Calculated properties

Sc2MgPd5 (Pbam, #55) was studied in r²SCAN, where its Mg quadrupolar coupling constant C_Q (absolute value) equals 3.96 MHz and its frequency of the uppermost Mg NQR line equals 1.18 MHz. Zr3Pd3Sb4 (I-43d, #220) was studied in r²SCAN, where its Sb quadrupolar coupling constant C_Q (absolute value) equals 152 MHz and its frequency of the uppermost Sb NQR line equals 45.6 MHz. Within r²SCAN, ZrNiAs (P6_3/mmc, #194) is found to have an As quadrupolar coupling constant C_Q (absolute value) of 14.0 MHz and a frequency of the uppermost As NQR line of 6.98 MHz. CaHf2Rh3 (P4/mmm, #123) was studied in r²SCAN, where its Hf quadrupolar coupling constant C_Q (absolute value) equals 131 MHz and its frequency of the uppermost Hf NQR line equals 28.0 MHz. Al2BiP (I-42d, #122) was studied in r²SCAN+rVV10, where its Bi quadrupolar coupling constant C_Q (absolute value) equals 35.4 MHz, its frequency of the uppermost Bi NQR line equals 5.91 MHz, its principal component of the electric field gradient at the phosphorus site equals 0.76 ×10²¹ V/m² and its (V_xx − V_yy)/V_zz at the P site equals 0.00. GaCrNbO6 (P4_2nm, #102) was studied in r²SCAN+U, where its Cr quadrupolar coupling constant C_Q (absolute value) equals 30.0 MHz, its frequency of the uppermost Cr NQR line equals 15.4 MHz, its principal component of the electric field gradient at the niobium site equals 5.98 ×10²¹ V/m², its (V_xx − V_yy)/V_zz at the Nb site equals 0.17, its Nb quadrupolar coupling constant C_Q (absolute value) equals 46.2 MHz and its frequency of the uppermost Nb NQR line equals 7.69 MHz. Within r²SCAN+U, LiFe4CrO8 (C2/m, #12) is found to have a Cr quadrupolar coupling constant C_Q (absolute value) of 8.72 MHz and a frequency of the uppermost Cr NQR line of 4.36 MHz. LaPt2Al3 (P6/mmm, #191) was studied in r²SCAN, where its Al quadrupolar coupling constant C_Q (absolute value) equals 7.14 MHz and its frequency of the uppermost Al NQR line equals 2.07 MHz. sodium rhodanide (Pnma, #62) was studied in r²SCAN, where its S quadrupolar coupling constant C_Q (absolute value) equals 36.9 MHz and its frequency of the uppermost S NQR line equals 18.5 MHz. SrSbS2F (P4/nmm, #129) was studied in r²SCAN+rVV10, where its Sb quadrupolar coupling constant C_Q (absolute value) equals 342 MHz, its frequency of the uppermost Sb NQR line equals 103 MHz, its principal component of the electric field gradient at the fluorine site equals 1.23 ×10²¹ V/m² and its (V_xx − V_yy)/V_zz at the F site equals 0.00. Within r²SCAN, Ti2Nb2Rh (I4/mmm, #139) is found to have a Nb quadrupolar coupling constant C_Q (absolute value) of 32.7 MHz, a frequency of the uppermost Nb NQR line of 5.45 MHz, a principal component of the electric field gradient at the rhodium site of -7.18 ×10²¹ V/m² and a (V_xx − V_yy)/V_zz at the Rh site of 0.00. Within r²SCAN+rVV10, C15H14BrNO (P-1, #2) is found to have a N quadrupolar coupling constant C_Q (absolute value) of 5.69 MHz, a frequency of the uppermost N NQR line of 4.36 MHz, a principal component of the electric field gradient at the bromine site of 74.3 ×10²¹ V/m², a (V_xx − V_yy)/V_zz at the Br site of 0.08, a Br quadrupolar coupling constant C_Q (absolute value) of 555 MHz and a frequency of the uppermost Br NQR line of 278 MHz.